When Pt4Cu3O12 (Im-3, No. 204) is calculated with DFT-r2SCAN, the cell volume (38 atoms) is 407.7 Å³.
We ran DFT-HSE06 on Al3GaN2P2 (P3m1, No. 156) and found that its cell volume is 122.2 Å³, its number of formula units Z is 1 and its volume per atom is 15.27 Å³.
When Ga4InP4As (R3m, No. 160) is calculated with DFT-r2SCAN, the cell volume (hexagonal axes) is 654.4 Å³ and the number of formula units Z is 3.
We ran DFT-HSE06 on NbScHfB6 (P-6m2, No. 187) and found that its cell volume (Z = 1) is 85.48 Å³ and its volume per atom is 9.498 Å³.